Calculated properties

At the DFT-PBEsol level, Ta3Nb5Au2 in Amm2 (at 2 GPa) shows a wavenumber of the lowest-lying optical phonon at the Brillouin zone centre (negative if imaginary) of 38.35 cm^-1.

At the DFT-r2SCAN level, monoclinic Ba2BiTaO6 (+3% (100) biaxial strain, out-of-plane dimension fixed) shows a wavenumber of the lowest-lying optical phonon at the Brillouin zone centre (negative if imaginary) of -108.4 cm^-1, a one-third of the trace of the high-frequency dielectric tensor of 5.173 and a static refractive index n(0) averaged over directions of 2.275.

According to DFT-PBEsol, LiBa2AgBi2 in P-6m2 has a wavenumber of the lowest-lying optical phonon at the Brillouin zone centre (negative if imaginary) of 33.70 cm^-1.

At the DFT-PBEsol level, W3Si4 (tungsten silicide) in I4/mmm shows a wavenumber of the lowest-lying optical phonon at the Brillouin zone centre (negative if imaginary) of 127.9 cm^-1, a ρ_ab (phonon-limited, 300 K) of 19.77 μΩ-cm, a c-axis resistivity due to electron-phonon scattering at 300 K of 16.81 μΩ-cm, an electron-phonon coupling strength λ of 0.130 and a 300 K electron mean free path of 20.05 nm.

At the DFT-PBEsol level, MgHg4SeTe4 in Imm2 shows a wavenumber of the lowest-lying optical phonon at the Brillouin zone centre (negative if imaginary) of 17.15 cm^-1.

At the MACE-MPA-0 (machine-learned potential) level, MgVCl6 in R-3 (on the lattice of MgCrCl6) shows a wavenumber of the lowest-lying optical phonon at the Brillouin zone centre (negative if imaginary) of 90.77 cm^-1.

According to PET-MAD-S 1.6 (machine-learned potential), Pd3PtGe4 (palladium platinum germanide) in Pm has a wavenumber of the lowest-lying optical phonon at the Brillouin zone centre (negative if imaginary) of 71.51 cm^-1.

According to MACE-MPA-0 (machine-learned potential), Ca2HgO3 (calcium mercury oxide) in R-3m has a wavenumber of the lowest-lying optical phonon at the Brillouin zone centre (negative if imaginary) of 96.35 cm^-1.

According to DFT (LDA), MgHgTe2 (magnesium mercury telluride) in Pmn21 has a wavenumber of the lowest-lying optical phonon at the Brillouin zone centre (negative if imaginary) of 21.23 cm^-1.

At the DFT-PBEsol level, GaAlN2 (gallium aluminum nitride) in P4/mmm (under an applied pressure of 6 GPa) shows a wavenumber of the lowest-lying optical phonon at the Brillouin zone centre (negative if imaginary) of 231.6 cm^-1.

At the DFT-PBEsol level, IrSbP in P21/c shows a wavenumber of the lowest-lying optical phonon at the Brillouin zone centre (negative if imaginary) of 97.44 cm^-1.

According to DFT-PBEsol, HfZrO4 (HZO) in P2/c has a wavenumber of the lowest-lying optical phonon at the Brillouin zone centre (negative if imaginary) of 110.5 cm^-1, an orientation-averaged phonon thermal conductivity at 300 K of 10.64 W/m·K and an isotropic average of the lattice thermal conductivity tensor at 300 K in the absence of isotopic disorder of 10.69 W/m·K.

At the PET-OMat-S (machine-learned potential) level, Cd4SSe2Te in P3m1 shows a wavenumber of the lowest-lying optical phonon at the Brillouin zone centre (negative if imaginary) of 26.74 cm^-1, an orientation-averaged phonon thermal conductivity at 300 K of 4.109 W/m·K, a phonon thermal conductivity κ_ph in the plane normal to c at 300 K of 4.307 W/m·K, a phonon thermal conductivity along the c-axis at 300 K of 3.711 W/m·K and an isotropic average of the lattice thermal conductivity tensor at 300 K in the absence of isotopic disorder of 4.167 W/m·K.

According to DFT-PBEsol, PbZrO3 (lead zirconate) in P21/m (under an applied pressure of 16 GPa) has a wavenumber of the lowest-lying optical phonon at the Brillouin zone centre (negative if imaginary) of 65.32 cm^-1, a one-third of the trace of the high-frequency dielectric tensor of 6.851 and a static refractive index n(0) averaged over directions of 2.618. In experiments on PbZrO3 (Pbam) at ambient pressure, the electronic permittivity is 4.8 and the refractive index is 2.16 (at 589 nm, least principal value).

According to DFT-PBEsol, KLiSe (potassium lithium selenide) in P4/nmm has a wavenumber of the lowest-lying optical phonon at the Brillouin zone centre (negative if imaginary) of 91.70 cm^-1, an orientation-averaged phonon thermal conductivity at 300 K of 3.633 W/m·K, a phonon thermal conductivity κ_ph in the plane normal to c at 300 K of 4.359 W/m·K, a phonon thermal conductivity along the c-axis at 300 K of 2.182 W/m·K and an isotropic average of the lattice thermal conductivity tensor at 300 K in the absence of isotopic disorder of 3.844 W/m·K.

At the rigid-ion Morse (force field) level, rutile tin dioxide in P42/mnm (+3.6% shear deformation between [001] and [110]) shows a wavenumber of the lowest-lying optical phonon at the Brillouin zone centre (negative if imaginary) of 170.1 cm^-1.

At the DFT-PBEsol level, the Sr-Pd-In compound SrPd2In in P63/mmc (+0.5% [11-20] uniaxial strain) shows a wavenumber of the lowest-lying optical phonon at the Brillouin zone centre (negative if imaginary) of 38.21 cm^-1.

According to DFT-r2SCAN, Na2AlI3 (sodium aluminum iodide) in Immm has a wavenumber of the lowest-lying optical phonon at the Brillouin zone centre (negative if imaginary) of 19.36 cm^-1, a one-third of the trace of the high-frequency dielectric tensor of 4.914 and a static refractive index n(0) averaged over directions of 2.217.

At the DFT-PBEsol level, the Y-Pt-Ni compound Y2PtNi in P4/mmm shows a wavenumber of the lowest-lying optical phonon at the Brillouin zone centre (negative if imaginary) of 91.23 cm^-1, a ρ_ab (phonon-limited, 300 K) of 11.22 μΩ-cm, a c-axis resistivity due to electron-phonon scattering at 300 K of 11.70 μΩ-cm, an electron-phonon coupling strength λ of 0.340 and a 300 K electron mean free path of 8.369 nm.

At the r2SCAN+D3(BJ)-ATM level, ScVO4 (scandium vanadate) in P2/c shows a wavenumber of the lowest-lying optical phonon at the Brillouin zone centre (negative if imaginary) of 81.80 cm^-1, a one-third of the trace of the high-frequency dielectric tensor of 6.044 and a static refractive index n(0) averaged over directions of 2.458.

At the DFT-r2SCAN level, NaIrS2 (sodium iridium sulfide) in R-3m shows a wavenumber of the lowest-lying optical phonon at the Brillouin zone centre (negative if imaginary) of 125.4 cm^-1, a one-third of the trace of the high-frequency dielectric tensor of 8.524 and a static refractive index n(0) averaged over directions of 2.920.

According to DFT-HSE06, Ti2Si3C5 in P3m1 (cell parameters taken from W2Si3C5) has a wavenumber of the lowest-lying optical phonon at the Brillouin zone centre (negative if imaginary) of 46.63 cm^-1.

According to DFT-HSE06, Ag2InAlS2Se2 in C2 has a wavenumber of the lowest-lying optical phonon at the Brillouin zone centre (negative if imaginary) of 30.54 cm^-1.

At the DFT-PBEsol level, RuNi3Si2 in P4mm shows a wavenumber of the lowest-lying optical phonon at the Brillouin zone centre (negative if imaginary) of 134.0 cm^-1.